Simulation summary

| Compound | Space group | Functional | Unit-cell volume (Z = 1) [Å³] |
|---|---|---|---|
| Fe<sub>8</sub>Mo<sub>3</sub>Ti | P3m1 | PET-OMat-S (machine-learned potential) | 147.1 |